Simulation summary

We ran DFT (PBE) on wolframite-type manganese(II) molybdate and found that its unit cell volume is 135.8 Å³ and its number of atoms in the cell is 12.
We ran DFT (PBEsol) on CoFe7 (R-3m, no. 166) and found that its unit cell volume (hexagonal axes) is 262.2 Å³ and its number of formula units Z is 3.
When BaCa2PSb (P4mm) is calculated with DFT (PBEsol), the unit cell volume is 183.6 Å³ and the number of formula units Z is 1.
We ran HSE06 hybrid DFT on HfNb (P2_1/m, no. 11) and found that its unit cell volume is 80.79 Å³ and its number of atoms in the cell is 4.
We ran DFT (PBEsol) on Lu3Ru4Zr (C2/m, no. 12) and found that its unit cell volume (32 atoms) is 558.7 Å³.
When Al5Ru3 (P-6m2, no. 187) is calculated with optB86b-vdW, the unit cell volume (8 atoms) is 117.1 Å³.
When Co4LaTh (R3m, no. 160) is calculated with r2SCAN meta-GGA, the unit cell volume (hexagonal axes, Z = 3) is 295.9 Å³.
We ran r²SCAN+rVV10 on C17H16N2S (P-1, no. 2) and found that its unit cell volume is 697.0 Å³, its number of atoms in the cell is 72 and its volume per atom is 9.680 Å³.
When AuBiTe2 (P3m1, no. 156) is calculated with PET-OMat-S (machine-learned potential), the unit cell volume (4 atoms) is 151.4 Å³ and the volume per atom is 37.85 Å³.
When ZrMn2 (I4/mmm) is calculated with r2SCAN meta-GGA, the unit cell volume is 85.19 Å³ and the number of formula units Z is 2.
We ran HSE06 hybrid DFT on BaGa4Pt3 (P4/mmm, no. 123) and found that its unit cell volume is 159.6 Å³ and its number of formula units Z is 1.
We ran r2SCAN meta-GGA on CoIr2Ta (I-4m2, no. 119) and found that its unit cell volume (8 atoms) is 111.8 Å³ and its volume per atom is 13.98 Å³.
We ran r2SCAN meta-GGA on CaInSn4 (Immm, no. 71) and found that its unit cell volume is 336.8 Å³, its number of formula units Z is 2 and its volume per atom is 28.07 Å³.
When AgScSe2 (Pnma, no. 62) is calculated with r²SCAN+rVV10, the unit cell volume (16 atoms) is 342.9 Å³.
We ran HISS on AgZnInTe3 (P1) and found that its unit cell volume is 191.5 Å³ and its number of formula units Z is 1.
We ran DFT (PBE) on Bi12TiO20 (I23) and found that its unit cell volume is 1110 Å³ and its number of atoms in the cell is 66.
When Br4HgNa2 (Cmmm, no. 65) is calculated with r2SCAN meta-GGA, the unit cell volume (14 atoms) is 412.7 Å³.
We ran DFT (PBEsol) on LaYCo2Ni6B2 (P6/mmm) and found that its unit cell volume is 147.0 Å³, its number of atoms in the cell is 12 and its volume per atom is 12.25 Å³.
When MgO5SbSc (P-1, no. 2) is calculated with r²SCAN+rVV10, the unit cell volume is 184.2 Å³ and the number of atoms in the cell is 16.
We ran r²SCAN+D4 on SOCl2 (C2) and found that its unit cell volume is 764.8 Å³, its number of atoms in the cell is 32 and its volume per atom is 23.90 Å³.
We ran mBEEF on BiK2Na (F-43m, no. 216) and found that its unit cell volume (Z = 4) is 560.9 Å³.
When Cd4MnSe2Te3 (Imm2, no. 44) is calculated with HISS (remark: not the ground state), the unit cell volume (Z = 2) is 635.2 Å³ and the volume per atom is 31.76 Å³.
We ran MACE-MPA-0+D3(BJ) (machine-learned potential) on InAl2GaO6 (R3) and found that its unit cell volume (hexagonal axes) is 293.5 Å³ and its number of atoms in the cell is 30.
We ran DFT-LDA on ordered Sn0.5Si0.125Ge0.375 (P3m1, no. 156) and found that its unit cell volume (8 atoms) is 222.5 Å³.
When Al5NiTaW (Pmm2, no. 25) is calculated with optPBE-vdW, the unit cell volume (Z = 1) is 120.8 Å³.
We ran DFT-LDA on HfSSe (P3m1, no. 156) and found that its unit cell volume is 65.84 Å³ and its number of formula units Z is 1.
When zinc-blende GaAs (F-43m) is calculated with DFT-LDA, the unit cell volume is 177.7 Å³ and the number of formula units Z is 4.
When KNO2 (Amm2) is calculated with HSEsol, the unit cell volume is 124.7 Å³, the number of formula units Z is 2 and the volume per atom is 15.58 Å³.
We ran r2SCAN meta-GGA on LiIn2SbTe2 (I-4m2) and found that its unit cell volume is 407.2 Å³ and its number of atoms in the cell is 12.
When ordered Mg0.75Cd0.25O (P3m1, no. 156) is calculated with vdW-DF3-opt1, the unit cell volume is 103.0 Å³ and the number of atoms in the cell is 8.
We ran SOGGA on AgGe3Sr (I4mm, no. 107) and found that its unit cell volume is 211.0 Å³ and its number of atoms in the cell is 10.
We ran DFT (PBEsol) on Cl2I4Rb2Tc (C2/m, no. 12) and found that its unit cell volume (Z = 2) is 606.4 Å³.